DFT results

lead aluminate (PbAl₂O₄) (P2₁) / an optimally tuned hybrid (PBE-based, with a spin-orbit correction) / calculated energy difference ΔEg between the smallest direct and fundamental band gaps using the optimally tuned (OT) hybrid 0.02 eV